{"compound": "BaIrO4", "space_group": "P-1", "method": "HSE06 hybrid DFT", "computed direct gap Eg^dir [eV]": 1.80}
{"compound": "La3CBi", "space_group": "Pnma", "method": "r2SCAN+rVV10", "average atomic basin volume of lanthanum from Bader analysis [Å³]": 26.0, "average atomic basin volume of carbon from Bader analysis [Å³]": 19.9, "average atomic basin volume of bismuth from Bader analysis [Å³]": 43.1}